| compound | space group | method | result |
|---|---|---|---|
| Pd6Au5As | Immm | r2SCAN meta-GGA | volume of the unit cell (Z = 2) 387.6 Å³; volume per atom 16.15 Å³ |
| magnesium metagermanate (MgGeO<sub>3</sub>) | C2/m | r2SCAN meta-GGA | volume of the unit cell 208.6 Å³; number of atoms in the cell 20 |